Simulation summary

MS1 predicts that CoZr2 in I4/mcm, no. 140 has a unit-cell volume of 219.4 Å³, a number of formula units Z of 4 and a volume per atom of 18.29 Å³.
PET-OMat-S+D3(BJ) (machine-learned potential) predicts that ordered GaP0.2As0.6Sb0.2 in R3m, no. 160 has a unit-cell volume (hexagonal axes) of 704.8 Å³ and a number of atoms in the cell of 30.
r2SCAN meta-GGA gives Lu4B2O9 in P21/c, no. 14 a unit-cell volume (Z = 4) of 678.0 Å³.
r2SCAN meta-GGA gives Rb2IClF6 in P1, no. 1 a unit-cell volume of 206.8 Å³, a number of atoms in the cell of 10 and a volume per atom of 20.68 Å³.
SevenNet-0 (machine-learned potential) predicts that Y2LaO4 in Cmcm, no. 63 has a unit-cell volume (28 atoms) of 425.1 Å³.
r2SCAN meta-GGA predicts that Ba4Sr2Al9 in R-3m has a unit-cell volume (hexagonal axes, 45 atoms) of 1287 Å³ and a volume per atom of 28.60 Å³.
r2SCAN meta-GGA predicts that TaHfC in Pnma, no. 62 has a unit-cell volume of 179.2 Å³ and a number of formula units Z of 4.
rSCAN gives AlCaNaH6 in F-43m, no. 216 a unit-cell volume of 360.2 Å³ and a number of atoms in the cell of 36.
DFT (PBEsol) predicts that ZnAs4 in P21/c, no. 14 has a unit-cell volume (10 atoms) of 213.6 Å³.
r2SCAN meta-GGA gives HgPbTe2 in C2, no. 5 a unit-cell volume (24 atoms) of 766.4 Å³.
SevenNet-l3i5 (machine-learned potential) predicts that Ni4Pt2Fe in R-3m, no. 166 has a unit-cell volume (hexagonal axes) of 267.0 Å³ and a number of formula units Z of 3.
vdW-DF2 predicts that Cs2Cu2Cd2SeS3 in Cm has a unit-cell volume of 620.2 Å³ and a number of formula units Z of 2.